First-principles data

DFT (LDA) gives Ga4Sb3As (space group P-43m) a cell volume of 210.7 Å³ and a number of formula units Z of 1. r2SCAN+rVV10 gives AgTi2TaS6 (space group R-3) a conventional cell volume (hexagonal axes) of 577.8 Å³, a number of formula units Z of 3 and a volume per atom of 19.26 Å³. DFT-r2SCAN predicts that Zr2Cr4Si5 (space group Ibam) has a volume of the conventional unit cell (Z = 4) of 618.6 Å³. PET-OMAD-S+D3(BJ) (machine-learned potential) gives Ga2SeS (space group P-6m2) a volume of the unit cell of 172.7 Å³ and a number of atoms in the cell of 8. DFT-PBEsol gives RuCoAl2 (space group P4/mmm) a unit-cell volume of 49.15 Å³ and a number of formula units Z of 1. r2SCAN+D3(BJ)-ATM predicts that ZrTa (space group P4/nmm) has a volume of the conventional unit cell of 81.35 Å³ and a number of atoms in the cell of 4. DFT-r2SCAN gives Co4In4Sn2BiSb (space group Pm) a volume of the conventional unit cell of 237.3 Å³ and a number of atoms in the cell of 12. PET-OMat-S (machine-learned potential) gives Fe2RuB3 (space group R32) a unit cell volume (hexagonal axes, Z = 3) of 159.2 Å³. DFT-r2SCAN predicts that Tl4GeS4 (space group Cc) has a cell volume V of 1034 Å³ and a number of formula units Z of 4. DFT-PBEsol predicts that MgTi2Sn (space group P4/mmm) has a volume of the unit cell (4 atoms) of 72.70 Å³. r2SCAN+D3(BJ)-ATM predicts that Cd2SnGeAs4 (space group I-4) has a unit-cell volume of 423.3 Å³ and a number of formula units Z of 2. DFT-r2SCAN predicts that SrNiGa3 (space group I4mm) has a volume of the unit cell of 191.3 Å³, a number of formula units Z of 2 and a volume per atom of 19.13 Å³. DFT-PBE gives Mg2SiCO6 (space group R32) a unit-cell volume (hexagonal axes, Z = 3) of 312.9 Å³. DFT-PBEsol gives gold dioxide (space group I41/amd) a unit-cell volume of 163.8 Å³ and a number of formula units Z of 4. DFT-r2SCAN gives CrOs3 (space group P63/mmc) a unit cell volume of 108.2 Å³ and a number of formula units Z of 2. PET-MAD-S 1.6 (machine-learned potential) predicts that fcc ruthenium has a unit cell volume (4 atoms) of 54.36 Å³. PET-MAD-S 1.6 (machine-learned potential) gives NaAgCdGeSe4 (space group I-4) a unit cell volume of 437.2 Å³ and a number of atoms in the cell of 16. N12 predicts that Pd8In (space group I4/mmm) has a unit cell volume of 274.4 Å³ and a number of atoms in the cell of 18. DFT-r2SCAN predicts that Y2Ag (space group I4/mmm) has a unit cell volume of 163.5 Å³ and a number of formula units Z of 2. DFT-HSE06 gives ScCuSe2 (space group P-421m) a volume of the unit cell (8 atoms) of 162.8 Å³ and a volume per atom of 20.35 Å³. DFT-PBEsol predicts that Nb3Ge5As (space group C2) has a unit cell volume of 286.5 Å³, a number of atoms in the cell of 18 and a volume per atom of 15.92 Å³. DFT-PBE predicts that WMoO6 (space group Fm-3m) has a unit-cell volume of 448.3 Å³ and a number of formula units Z of 4. DFT-r2SCAN gives SrCdOsO5 (space group C2/c) a conventional cell volume (32 atoms) of 434.6 Å³ and a volume per atom of 13.58 Å³. DFT-PBEsol gives Co3CuNi4 (space group Cm) a conventional cell volume (Z = 2) of 168.0 Å³. DFT-r2SCAN predicts that HgBeS2 (space group I-42d) has a volume of the conventional unit cell of 307.4 Å³ and a number of atoms in the cell of 16. r2SCAN+rVV10 predicts that K2LiGaAs2 (space group Cmce) has a cell volume V of 1164 Å³ and a number of atoms in the cell of 48. r2SCAN+rVV10 gives cubic nickel disulfide a unit cell volume of 182.2 Å³, a number of formula units Z of 4 and a volume per atom of 15.18 Å³. DFT-r2SCAN gives MgAu6Zn6 (space group P6/mmm) a volume of the conventional unit cell (13 atoms) of 211.2 Å³. r2SCAN+SOC predicts that AgCu3Bi3 (space group I4mm) has a unit-cell volume (Z = 2) of 299.3 Å³ and a volume per atom of 21.38 Å³. DFT-PBEsol gives Ti6Ga2N (space group I4/mmm) a volume of the conventional unit cell (Z = 2) of 260.3 Å³ and a volume per atom of 14.46 Å³. DFT (LDA) gives SrCaGe (space group F-43m) a volume of the conventional unit cell (Z = 4) of 383.3 Å³. vdW-DF2 gives Ir2NiCuAl4 (space group Cmmm) a volume of the unit cell of 223.8 Å³ and a number of formula units Z of 2.